Computed values

| compound | space group | functional | cell volume [Å³] | number of formula units Z |
|---|---|---|---|---|
| Cu2NiTeO6 | Ibca | r2SCAN+U | 871.2 | 8 |